EuH5Rh in P212121
functional: r²SCAN
magnetic moment: 1.00 μB per atom

Ge2PbSSeSn2Te3 in R3m
functional: r²SCAN+rVV10
magnetic moment: 0.00 μB per atom

Hf2ZrVN4 in Pmmm
functional: r²SCAN+rVV10
magnetic moment: 0.27 μB per atom

InNaSe2 in Fd-3m
functional: r²SCAN+rVV10
magnetic moment: 0.00 μB per atom

CoTc5 in Cmmm
functional: r²SCAN
magnetic moment: 0.00 μB per atom

TiNiSb in F-43m
functional: r²SCAN
magnetic moment: 0.00 μB per atom

CaMn2O4 in Pnma
functional: r²SCAN+U
magnetic moment: 0.00 μB per atom

LuO6Sc3 in P21/m
functional: r²SCAN
magnetic moment: 0.00 μB per atom

FeS4V2 in P1
functional: r²SCAN
magnetic moment: 0.00 μB per atom

Mn2AuC in R-3m, (11-20) surface, 5.8 Å film
functional: HSE03
magnetic moment: 1.70 μB per atom

AcCu3F12Li4 in Im-3
functional: r²SCAN
magnetic moment: 0.10 μB per atom

NiSnO3 in R-3, (0001) surface, 9.2 Å film
functional: GGA-PBEsol
magnetic moment: 0.40 μB per atom